Formula	Space group	Functional	Remark	Result
Zr5NbC5	C2/m	HSE03	-	conventional cell volume (Z = 2) 300.2 Å³
rhombohedral La₄N₃S	R-3m, #166	HSE	-	conventional cell volume (hexagonal axes, 24 atoms) 480.7 Å³
monoclinic lithium lutetium niobium oxide (LiLu₂NbO₆)	P2₁/c, #14	SevenNet-0 (machine-learned potential)	-	conventional cell volume 240.2 Å³; number of formula units Z 2; volume per atom 12.01 Å³
Zr4Ag	I4/m	GGA-PBEsol	-	conventional cell volume (10 atoms) 209.0 Å³
trigonal Ru-Ir compound Ru₆Ir	P-3m1, #164	SevenNet-l3i5 (machine-learned potential)	-	conventional cell volume (14 atoms) 196.2 Å³
orthorhombic Ag-In compound AgIn	Pnma, #62	r²SCAN	-	conventional cell volume 169.0 Å³; number of formula units Z 4
orthorhombic vanadium tungsten boride (VWB₂)	Amm2, #38	GGA-PBE	-	conventional cell volume (Z = 2) 78.32 Å³
ZnO2	Pa-3	HSE	-	conventional cell volume 116.6 Å³; number of formula units Z 4
orthorhombic Ir-Rh-Al-Ga compound Ir₂Rh₄Al₃Ga₃	Pmmm, #47	HSE	-	conventional cell volume 160.2 Å³; number of formula units Z 1; volume per atom 13.35 Å³
monoclinic silver cadmium bismuth oxide (Ag₃Cd₂BiO₆)	C2/m, #12	MACE-MPA-0 (machine-learned potential)	-	conventional cell volume (24 atoms) 399.6 Å³
Ga5P3As2	I-4m2	GFN1-xTB (tight binding)	-	conventional cell volume 461.2 Å³; number of formula units Z 2
trigonal Zr₃C₂N	P-31m, #162	PET-OMat-S (machine-learned potential)	-	conventional cell volume (Z = 2) 153.3 Å³; volume per atom 12.77 Å³
hexagonal InB₂As₃	P6₃/m, #176	rVV10	-	conventional cell volume 265.0 Å³; number of atoms in the cell 12
trigonal strontium magnesium antimonide (SrMg₂Sb₂)	P-3m1, #164	r²SCAN+rVV10	-	conventional cell volume (Z = 1) 150.1 Å³
monoclinic Zn₄In₅RhV₂O₁₈	C2/m, #12	HSE	-	conventional cell volume (60 atoms) 694.8 Å³
rhombohedral zinc gallium aluminum sulfide (Zn₃GaAlS₆)	R3m, #160	r²SCAN+D4	-	conventional cell volume (hexagonal axes, 33 atoms) 632.5 Å³; volume per atom 19.17 Å³
cubic Y-Pd-Ni-In compound YPdNiIn	F-43m, #216	r²SCAN+rVV10	-	conventional cell volume 286.3 Å³; number of atoms in the cell 16
rhombohedral Zr-Ti-Fe-Al compound Zr₃TiFe₂Al₆	R3m, #160	EAM (force field)	doubtful: it relaxed to a cell whose proportions differ from the given one's by over 8%	conventional cell volume (hexagonal axes) 604.0 Å³; number of formula units Z 3
BaPtCdSn2	Imm2	r²SCAN	-	conventional cell volume 268.7 Å³; number of atoms in the cell 10
tetragonal Mg₂TeS	P-4m2, #115	vdW-DF2	-	conventional cell volume 119.5 Å³; number of formula units Z 1; volume per atom 29.86 Å³
FeVMoO7	P-1	r²SCAN+U	-	conventional cell volume (Z = 2) 365.0 Å³
trigonal magnesium zinc telluride (MgZn₅Te₆)	P3m1, #156	PET-OMAD-S (machine-learned potential)	-	conventional cell volume 346.0 Å³; number of formula units Z 1
cubic La-Ir-Zn compound La₃Ir₄Zn₄	I-43m, #217	GGA-PBE	-	conventional cell volume (Z = 2) 466.8 Å³
orthorhombic Cd₂Mg₂S₃Se	Pmm2, #25	r²SCAN+SOC	-	conventional cell volume 198.5 Å³; number of formula units Z 1